DFT results

Calculations on orthorhombic ZnSeO4 (zinc selenate) (Cmcm, orthorhombic) (at 300 K) with r2SCAN meta-GGA yield a cubic forces at classical thermal displacements percent of harmonic of 15, a four phonon percent of heat carrying phonons scattering of 11 and a tunnelling percent of conductivity of 9.
Calculations on the (10-10) trigonal Cr2CaBaO8 surface (P-3m1, trigonal) (terminated by O (out of CrO2) over CrO (out of CrO2) and 2 O, from the bulk band edges) with r2SCAN meta-GGA yield a surface ionization energy of 8.74 eV.
Calculations on orthorhombic AgPd (Pmmn, orthorhombic) with GGA-PBEsol yield a mean Fermi velocity of 3.898 10⁵ m/s, a shear modulus (Hill average) of 53.34 GPa, a Young's modulus (Hill average) of 143.8 GPa, a Poisson's ratio (Hill average) of 0.348, a longitudinal speed of sound in a polycrystal of 4.468 km/s and a transverse speed of sound in a polycrystal of 2.156 km/s.
With GGA-PBEsol, we obtain for a Pd(Ni) center in tetragonal NiTi2B2 (P4/mbm, tetragonal) (1 in 8) a substitution energy of 0.16 eV.
Calculations on conduction electrons in cubic ordered In0.75Al0.25Sb (P-43m, cubic) with r2SCAN+SOC (remark: The undoped crystal's own electrons and holes change the coefficient by 10 μV/K or more up to 10¹⁸ per cm³ at 900 K, and the second set's often at heavier doping and lower temperature too. Those values hang on the gap, and on giving electrons and holes the same relaxation time. r2SCAN usually makes a gap too narrow. HSE06 gives these bands a gap of 0.60 eV) yield a Seebeck coefficient at 600 K (doping 1e+18 per cm³) of -205 μV/K, a Seebeck coefficient at 600 K (doping 1e+19 per cm³) of -132 μV/K and a Seebeck coefficient at 600 K (doping 1e+20 per cm³) of -115 μV/K.
Calculations on the (211) CsCl-type AlIr surface with r2SCAN meta-GGA yield a surface energy of 2.34 J/m2.
Calculations on a two-dimensional crystal of monoclinic ordered HfS0.5Se1.5 (P21/m, monoclinic) (1 layer) with r2SCAN+D3(BJ) yield a cleavage energy of 0.33 J/m2.
Calculations on rhombohedral CrMo2VO6 (R3, rhombohedral) (at 6 GPa) with r2SCAN meta-GGA yield a lowest optical phonon at the zone centre (negative if imaginary) of 177.5 cm⁻¹.
With r2SCAN meta-GGA, we obtain for tetragonal RuBa3O7 (P4/mbm, tetragonal) a states at the Fermi level of 0.18 per eV per atom.
Calculations on orthorhombic Co5As (Cmmm, orthorhombic) with r2SCAN meta-GGA (remark: doubtful) yield an energy of formation of 0.06 eV/atom.
With HSE06 hybrid DFT, we obtain for triclinic Sc2CuNaCl8 (P-1, triclinic) a calculated band gap of 2.55 eV.
With r2SCAN+rVV10 with HSE06 band edges, we obtain for I-4 Zr3Te(110) on I4/mmm Ba4Sb2O(001) (remark: this method failed a lab check: a barrier's change between two metals on one substrate) an electron barrier of 0.07 eV and a hole barrier of 0.89 eV.
Measurements on BiI3 (R-3) find a formation enthalpy of -150 kJ/mol (298 K). Calculations on trigonal BiI3 (bismuth(III) iodide) (P-31m, trigonal) with r2SCAN+rVV10 yield an energy of formation of -0.51 eV/atom.
With r2SCAN meta-GGA, we obtain for monoclinic PdCuBaF6 (C2, monoclinic) a volume of 16.4 Å³/atom.
With HSE06+SOC, we obtain for holes in rhombohedral BaTiO3 (R3m) a Seebeck coefficient at 900 K (doping 1e+18 per cm³) of 853 μV/K, a Seebeck coefficient at 900 K (doping 1e+19 per cm³) of 655 μV/K, a Seebeck coefficient at 900 K (doping 1e+20 per cm³) of 457 μV/K and a Seebeck coefficient at 900 K (doping 1e+21 per cm³) of 259 μV/K.
With r2SCAN+rVV10, we obtain for amorphous Ge13S50Te37 (remark: a learned potential made the glass; this method failed its lab check; its conductivities tend to be low) a Allen-Feldman thermal conductivity (600 K) of 0.132 W/(m K).
Calculations on a Sc4C3(100)/TaON(100) stack with r2SCAN+rVV10 yield a shortest distance across of 1.96 Å.
Calculations on cubic InSc7 (Fm-3m, cubic) with r2SCAN meta-GGA yield an interband ε2 (3 eV) of 9.4 and an interband ε2 (5 eV) of 6.3.
Calculations on trigonal PtFe2Co3 (P3m1, trigonal) with PBEsol+DMFT yield a largest lasting moment of a d shell in the paramagnet of 2.350 μB and a largest instantaneous moment of a d shell of 2.668 μB.
With r2SCAN meta-GGA, we obtain for tetragonal In3Au4AgBa2 (P-4m2, tetragonal) a nearest neighbours (Au–In) of 2.76 Å, a nearest neighbours (Ag–Au) of 2.82 Å and a nearest neighbours (Ba–Au) of 3.68 Å.
Calculations on orthorhombic Ni12B5As (Immm, orthorhombic) with r2SCAN meta-GGA yield a field gradient Vzz (As) of -5.79 ×10²¹ V/m², a field gradient's asymmetry (As) of 0.46, a quadrupole coupling size (As) of 43.5 MHz and a highest NQR line (As) of 22.5 MHz.
Calculations on Ba2Au3Bi (Fmmm) with r2SCAN meta-GGA yield an energy of formation of -0.83 eV/atom.
With r2SCAN meta-GGA, we obtain for orthorhombic Ga5Rh6Fe (Cmmm, orthorhombic) a shear modulus of 83.5 GPa, a Young's modulus of 222 GPa, a Poisson ratio of 0.33, a density of 10.5 g/cm³, a hydrostatic bulk modulus of 215 GPa and a universal anisotropy index of 0.16.
Calculations on Ba8Ti6O19(O2) (P4/nmm) with r2SCAN+U+rVV10 yield an elongation of the equilibrium shape of 1, a share of the equilibrium shape on its main form of face of 57 % and a mean surface energy of the equilibrium shape of 0.83 J/m².
Calculations on tetragonal In2Ni9Sb (P4/mmm, tetragonal) with r2SCAN meta-GGA yield a bulk modulus of 178 GPa.
With r2SCAN meta-GGA, we obtain for orthorhombic Ga3Rh2Mg (Cmmm, orthorhombic) a colour CIELAB (L*) of 74, a colour CIELAB (a*) of 6, a colour CIELAB (b*) of 22 and a colour CIELAB (C*) of 22.
With r2SCAN+rVV10 shifted to the HSE06 gap, we obtain for cubic YbPbCs2Cl6 (Fm-3m, cubic) a direct absorption at 589 nm of 0.00 per μm and an efficiency of an ideal solar cell 0.5 μm thick by direct absorption of 11.7 %.
With HSEsol+SOC, we obtain for monoclinic NiTiSi4 (C2/m, monoclinic) a calculated band gap of 0.00 eV.
With r2SCAN meta-GGA, we obtain for hexagonal SnTi3B (P63/mmc, hexagonal) a mean Bader charge (Ti) of 1.13 e, a mean Bader charge (Sn) of -1.57 e and a mean Bader charge (B) of -1.84 e.
With r2SCAN meta-GGA, we obtain for the (10-10) hexagonal TiPo surface (P63/mmc, hexagonal) (terminated by Po over 2 Ti) a work function of 3.94 eV.
With r2SCAN meta-GGA, we obtain for hexagonal In6Au3Ca2 (P-62m, hexagonal) (remark: metallic, and in good metals electrons carry most of the heat) a bulk over shear modulus of 3.26, a longitudinal sound speed of 3.26 km/s, a transverse sound speed of 1.52 km/s, a mean sound speed of 1.71 km/s, a Debye temperature of 175 K and a minimum lattice thermal conductivity of 0.41 W/(m K).
With GGA-PBEsol, we obtain for a V(N)[0] center (next to 4 Hf and 2 Sc) in rhombohedral Hf5Sc3N8 (R-3m, rhombohedral) (32-atom cell) a density of states within about 0.4 eV of the Fermi level of 0.243 states/eV per atom.